Simulation summary

According to r²SCAN, Sr6GaRu2O12 (C2/m, #12) has a hull distance of 1 meV atom⁻¹, a crystal binding energy relative to isolated atoms of 5.35 eV/atom, a density of states at the Fermi level of 0.25 per eV per atom, an unenhanced Sommerfeld coefficient γ of 12.4 mJ/(mol K²) and a mass density of 5.72 g/cm³.
At the PBEsol+DMFT level, La3Ru2Sn3 (C2/m, #12) shows a Sommerfeld coefficient γ of 12.776 mJ/(mol K²).